{"formula": "TiNbNi2", "sg": "R3m", "xc": "r²SCAN", "largest atomic moment [μB]": 0.71, "magnetisation [T]": 0.10, "size of the spin polarisation at Fermi level [%]": 3, "lead of parallel spins over the best other order [meV per magnetic atom]": 9}
{"formula": "MnTi3Se6", "sg": "R-3", "xc": "r2SCAN+rVV10", "largest atomic moment [μB]": 4.12, "magnetisation [T]": 0.17, "lead of parallel spins over the best other order [meV per magnetic atom]": 8}